Computed values

Na4Tl3InO8 (R-3m) / r2SCAN / electron mass (in the ab plane) 0.27 m_e / electron mass (along c) 0.31 m_e
Ra2H2Te (I4/mmm) / r2SCAN+rVV10 / electron mass (in the ab plane) 0.77 m_e / electron mass (along c) 0.22 m_e